We ran HSE06 on MoO2Br2 [Cc] and found that its computed layer band gap is 2.20 eV.
When In3SiF7 [Cm] is calculated with r2SCAN+rVV10, the computed layer band gap is 2.30 eV and the computed layer least direct gap is 2.73 eV.